First-principles data

Within r2SCAN meta-GGA, Mn4ZnC2 in Pnma is found to have a unit cell volume of 300.4 Å³ and a number of atoms in the cell of 28.
Within r2SCAN+D3(BJ), SrSc2O4 in C2/m is found to have a unit cell volume (Z = 4) of 393.0 Å³.
Within r2SCAN+rVV10, TiGeNbTe4 in P-1, No. 2 is found to have a unit cell volume of 370.4 Å³ and a number of formula units Z of 2.
La2MgPd2 in P4/mbm, No. 127 was studied in r2SCAN meta-GGA, where its volume of the conventional unit cell equals 250.5 Å³ and its number of atoms in the cell equals 10.
Within SCAN, CuHg(SeO3)2 in P2_1/c, No. 14 is found to have a volume of the unit cell of 588.0 Å³ and a number of formula units Z of 4.
Within PBE+D3(BJ), SbB5N6 in P-6m2, No. 187 is found to have a cell volume V (12 atoms) of 132.5 Å³.
Cr2IrAu5 in I4/mmm was studied in PET-OMat-S (machine-learned potential), where its unit cell volume (Z = 2) equals 265.5 Å³.
Within r2SCAN meta-GGA, tetragonal Zn2TiO4 is found to have a cell volume of 301.6 Å³ and a number of atoms in the cell of 28.
B2 FeCo was studied in DFT (PBEsol), where its unit cell volume equals 21.93 Å³, its number of atoms in the cell equals 2 and its volume per atom equals 10.96 Å³.
Within vdW-DF3-opt2, LaPd2GeSi in I4mm, No. 107 is found to have a volume of the conventional unit cell of 187.5 Å³ and a number of formula units Z of 2.
CsVN2 in Fd-3m, No. 227 was studied in r2SCAN+rVV10, where its cell volume V (Z = 8) equals 569.9 Å³ and its volume per atom equals 17.81 Å³.
Within r2SCAN meta-GGA, B2 MgTl in Pm-3m is found to have a unit-cell volume of 47.88 Å³ and a number of atoms in the cell of 2.
MgZn2O3 in P-3m1, No. 164 was studied in rigid-ion Morse (force field), where its unit cell volume equals 55.25 Å³, its number of atoms in the cell equals 6 and its volume per atom equals 9.208 Å³.
Within MS-PBEl, Pt2CuAl in P4/mmm, No. 123 is found to have a unit cell volume of 54.35 Å³ and a number of atoms in the cell of 4.
Y2Mo10Rh3 in I4/mmm, No. 139 was studied in DFT (PBEsol), where its volume of the conventional unit cell (30 atoms) equals 488.1 Å³ and its volume per atom equals 16.27 Å³.
WVTe4 in R3m, No. 160 was studied in rVV10, where its unit cell volume (hexagonal axes, Z = 3) equals 480.3 Å³.
Ti3InO6 in R3 was studied in MACE-MPA-0 (machine-learned potential), where its unit cell volume (hexagonal axes, Z = 3) equals 338.5 Å³.
ScGe3Te6 in P-1, No. 2 was studied in r2SCAN+rVV10, where its unit cell volume equals 640.0 Å³ and its number of atoms in the cell equals 20.
CdHg2In3Sb3O3 in Cm was studied in r2SCAN+rVV10, where its unit cell volume (Z = 2) equals 703.7 Å³.
Within r2SCAN meta-GGA, Ni6SnS2 in I4mm, No. 107 is found to have a volume of the unit cell (18 atoms) of 235.1 Å³ and a volume per atom of 13.06 Å³.
Within DFT (PBEsol), LaPt2Ga in P6_3/mmc, No. 194 is found to have a unit cell volume of 160.5 Å³ and a number of formula units Z of 2.
KGaSi2Te6 in I4/mcm, No. 140 was studied in DFT (PBEsol), where its cell volume V equals 1386 Å³ and its number of formula units Z equals 4.
La2SnOS4 in Pbam, No. 55 was studied in r2SCAN meta-GGA, where its volume of the unit cell equals 331.2 Å³ and its number of atoms in the cell equals 16.
Hg3Be3Se4Te2 in P3m1, No. 156 was studied in r2SCAN+SOC, where its volume of the unit cell equals 296.3 Å³ and its number of formula units Z equals 1.
Within r2SCAN meta-GGA, Y2ScZrO in P4/mmm, No. 123 is found to have a conventional cell volume of 108.0 Å³ and a number of atoms in the cell of 5.
Within r2SCAN meta-GGA, TmCu4Al8 in I4/mmm, No. 139 is found to have a cell volume V (Z = 2) of 385.6 Å³.
Within r2SCAN meta-GGA, Y3RhPtIn3Ge in P-6, No. 174 is found to have a cell volume (9 atoms) of 196.2 Å³.
PdNiSeTe in P3m1, No. 156 was studied in DFT (PBEsol), where its volume of the unit cell (4 atoms) equals 73.18 Å³.
W2Ru3Al in P4/mmm, No. 123 was studied in MS2, where its unit cell volume equals 83.99 Å³ and its number of formula units Z equals 1.
Within DFT (PBEsol), Sn3Ge3SiC in Pm (remark: doubtful: this method may have relaxed the cell to another structure than the given one) is found to have a volume of the unit cell of 187.1 Å³, a number of atoms in the cell of 8 and a volume per atom of 23.38 Å³.
Al3Ni2 in R-3m, No. 166 was studied in EAM (force field) (remark: doubtful: it relaxed to a cell whose proportions differ from the given one's by over 8%), where its volume of the conventional unit cell (hexagonal axes, 15 atoms) equals 216.6 Å³ and its volume per atom equals 14.44 Å³.
Within r2SCAN meta-GGA, Ga2TaBiO8 in Cmmm, No. 65 is found to have a volume of the unit cell (Z = 2) of 270.9 Å³ and a volume per atom of 11.29 Å³.